Simulation summary

trigonal TlSi$_{15}$As in P3m1 was studied in r2SCAN, where its magnetic moment equals 0.00 μB per formula unit.
Within r2SCAN, Sc3RuC4 in Immm is found to have a magnetic moment of 0.00 μB per formula unit.
Within PBEsol, trigonal Mg$_3$Mn$_2$HgS$_6$ in P3m1 (remark: not the ground state) is found to have a magnetic moment of 10.00 μB per formula unit.
Within r2SCAN+rVV10, Ag2MgBr4 in Fd-3m is found to have a magnetic moment of 0.00 μB per formula unit.
tetragonal Gd$_2$PdGa$_8$Al$_4$ in P4/nbm was studied in PBE+U, where its magnetic moment equals 0.00 μB per formula unit.
Within r2SCAN, hexagonal LaBeSi in P6$_3$/mmc is found to have a magnetic moment of 0.59 μB per formula unit.
Within PBEsol+U, trigonal K$_2$PbMnV$_2$O$_8$ in P$\bar{3}$m1 (remark: another spin order may be lower) is found to have a magnetic moment of 5.00 μB per formula unit.
orthorhombic Ce$_2$Cl$_5$F$_2$ in Cmmm was studied in r2SCAN+U, where its magnetic moment equals 1.00 μB per formula unit.
Within r2SCAN, Mn6Rh5Pt in Immm is found to have a magnetic moment of 0.00 μB per formula unit.
Within PBEsol, tetragonal LiRe$_2$Al$_4$ in I4/mmm is found to have a magnetic moment of 0.00 μB per formula unit.
Within r2SCAN+rVV10, orthorhombic Fe$_3$Pd$_2$Sb$_{10}$ in P2$_1$2$_1$2 is found to have a magnetic moment of 0.00 μB per formula unit.
orthorhombic KScF$_4$ in Cmcm was studied in r2SCAN, where its magnetic moment equals 0.00 μB per formula unit.